Computed values

LaCe2UO8 (Pmmm); r2SCAN+U; b-axis electron effective mass: 9.3 m0; me* along a: 12 m0; effective mass of electrons along the crystallographic c axis: 14 m0
C13H22O (P21); r2SCAN+rVV10; b-axis electron effective mass: 3.6 m0